1. CaGa₂O₅Pt (Pmmm): DFT (r2SCAN) volume of the conventional unit cell (9 atoms) 117.3 Å³
2. ditin pyrophosphate (C2/c): r2SCAN+rVV10 volume of the conventional unit cell 652.1 Å³, number of atoms in the cell 44
3. Ge₃N₈Si₃ (R3): MACE-MPA-0 (machine-learned potential) volume of the conventional unit cell (hexagonal axes) 450.5 Å³, number of formula units Z 3
4. MnRuPtAl (F-43m): mBEEF volume of the conventional unit cell (16 atoms) 216.9 Å³, volume per atom 13.55 Å³
5. GeHNaPd (P4/nmm): DFT (r2SCAN) volume of the conventional unit cell (Z = 2) 127.3 Å³, volume per atom 15.91 Å³
6. BaCa₂Ga₂Zn₂ (R3̄m): DFT-PBEsol volume of the conventional unit cell (hexagonal axes) 545.0 Å³, number of atoms in the cell 21
7. cubic lead hafnium oxide (Pm3̄m): CHGNet 0.3.0 (machine-learned potential) volume of the conventional unit cell (5 atoms) 71.68 Å³, volume per atom 14.34 Å³
8. KSe₃ (C2): r2SCAN+rVV10 volume of the conventional unit cell (Z = 4) 486.2 Å³
9. CaCdO2 (P4/mmm): DFT (r2SCAN) volume of the conventional unit cell (Z = 1) 53.44 Å³
10. ScZn₁₂ (I4/mmm): r2SCAN+rVV10 volume of the conventional unit cell 376.5 Å³, number of atoms in the cell 26
11. NbPRu (Pnma): r2SCAN+rVV10 volume of the conventional unit cell 168.0 Å³, number of formula units Z 4
12. NbMo (Cmmm): DFT-PBEsol volume of the conventional unit cell 65.05 Å³, number of formula units Z 2
13. Al₂Ga₄N₄PSb (Cm): N12 volume of the conventional unit cell 339.4 Å³, number of atoms in the cell 24
14. In4Sb3Bi (Pmm2): DFT (LDA) volume of the conventional unit cell 275.4 Å³, number of atoms in the cell 8
15. MgSrZn₂ (R3̄m): r2SCAN+SOC volume of the conventional unit cell (hexagonal axes, 12 atoms) 304.4 Å³
16. InLu₁₅O₅₆Zr₁₆ (C2): DFT (r2SCAN) volume of the conventional unit cell (Z = 2) 2768 Å³
17. Ru5Co2Ni (R-3m): MACE-MPA-0 (machine-learned potential) volume of the conventional unit cell (hexagonal axes) 313.5 Å³, number of atoms in the cell 24
18. Mg₄N₈Ta₃Ti (R3̄m): DFT (r2SCAN) volume of the conventional unit cell (hexagonal axes) 491.5 Å³, number of formula units Z 3, volume per atom 10.24 Å³
19. As₆In₂Sr₉Te₃ (Aem2): r2SCAN+rVV10 volume of the conventional unit cell 2586 Å³, number of atoms in the cell 80
20. ScPO3 (R3m): DFT-PBEsol volume of the conventional unit cell (hexagonal axes, Z = 3) 210.5 Å³
21. Cs₃IK₄ (R3̄m): DFT (r2SCAN) volume of the conventional unit cell (hexagonal axes) 4440 Å³, number of atoms in the cell 48
22. CdMg₂S₅Sn₂ (R3m): DFT (r2SCAN) volume of the conventional unit cell (hexagonal axes) 628.2 Å³, number of formula units Z 3
23. C₅Ta₂TiW₂ (R3m): DFT (r2SCAN) volume of the conventional unit cell (hexagonal axes) 319.6 Å³, number of formula units Z 3
24. TaVGe (Imma): hybrid DFT (HSE06) volume of the conventional unit cell 179.0 Å³, number of formula units Z 4
25. CoNb₃ (Pm3̄n): PET-OMat-S (machine-learned potential) volume of the conventional unit cell (8 atoms) 132.0 Å³, volume per atom 16.50 Å³
26. As₆FeNi (Pn3̄): DFT (r2SCAN) volume of the conventional unit cell (32 atoms) 559.4 Å³, volume per atom 17.48 Å³
27. TiSn6F16 (C2/c): r2SCAN+rVV10 volume of the conventional unit cell (Z = 4) 1471 Å³
28. HSn₂Ta₇ (I4/mmm): DFT (r2SCAN) volume of the conventional unit cell (Z = 2) 345.6 Å³
29. AlCu₂InO₄ (P3̄m1): r2SCAN+rVV10 volume of the conventional unit cell (8 atoms) 93.13 Å³
30. BaO₆SrZr₂ (Pmn2₁): DFT-PBE volume of the conventional unit cell (20 atoms) 294.2 Å³
31. Ge3SbGaTe6 (R3m): DFT (LDA) volume of the conventional unit cell (hexagonal axes, 33 atoms) 890.4 Å³, volume per atom 26.98 Å³
32. CuI₄Mn (I4̄): r2SCAN+U+rVV10 volume of the conventional unit cell 421.4 Å³, number of atoms in the cell 12